Simulation summary

[r2SCAN+rVV10 with HSE06 band edges] Cmce Ba2PdF6(100) on P42/mnm FeGa3(001): band offset VBM(Ba2PdF6) − VBM(FeGa3) = -2.42 eV, band offset CBM(Ba2PdF6) − CBM(FeGa3) = 0.69 eV
[r2SCAN+rVV10 with HSE06 band edges] monoclinic In2Ge2O7(110) on trigonal Se(10-10), coincidence cell 2: band offset VBM(In2Ge2O7) − VBM(Se) = -2.59 eV, band offset CBM(In2Ge2O7) − CBM(Se) = -0.283 eV
[r2SCAN+rVV10 with HSE06 band edges] rhombohedral ScCl3(0001) on hexagonal MoSe2(0001): band offset VBM(ScCl3) − VBM(MoSe2) = -3.58 eV, band offset CBM(ScCl3) − CBM(MoSe2) = 0.172 eV
[r2SCAN+rVV10 with HSE06 band edges] cubic Na2Se(111) on hexagonal MoTe2(0001): band offset VBM(Na2Se) − VBM(MoTe2) = 0.229 eV, band offset CBM(Na2Se) − CBM(MoTe2) = 1.97 eV
[r2SCAN+rVV10 with HSE06 band edges] cubic Si(111) on cubic SiC2N4(110), coincidence cell 2: band offset VBM(Si) − VBM(SiC2N4) = 2.02 eV, band offset CBM(Si) − CBM(SiC2N4) = -2.43 eV
[r2SCAN+rVV10 with HSE06 band edges] orthorhombic La3TaO7(110) on cubic Si(111), coincidence cell 2: band offset VBM(La3TaO7) − VBM(Si) = -1.84 eV, band offset CBM(La3TaO7) − CBM(Si) = 1.98 eV
[r2SCAN+rVV10 with HSE06 band edges] orthorhombic Sr3Sn2O7(100) on cubic BaSnO3(100): band offset VBM(Sr3Sn2O7) − VBM(BaSnO3) = 0.112 eV, band offset CBM(Sr3Sn2O7) − CBM(BaSnO3) = 1.66 eV
[r2SCAN+rVV10] tetragonal ZnSnP2(101) on tetragonal CdSiAs2(101), coincidence cell 2 (remark: not checked against measurements): band offset VBM(ZnSnP2) − VBM(CdSiAs2) = -0.11 eV, band offset CBM(ZnSnP2) − CBM(CdSiAs2) = 0.06 eV